Calculated properties

film of TiB$_{2}$ on ZnS(001) | r2SCAN | interface energy E$_{int}$: 1.05 J/m²
MgAg$_{5}$ in Amm2 | r2SCAN | resistivity–mean free path product along the worst axis: 11.6 ×10⁻¹⁶ Ω m²
AgFe(SO$_{4}$)$_{2}$ in C2/m | r2SCAN+U and HSE06 | low-frequency dielectric constant: 10.0
MgNb$_{2}$O$_{5}$ in Cmcm | PBEsol | lowest optical phonon frequency at Γ (imaginary shown as negative): -156.9 cm^-1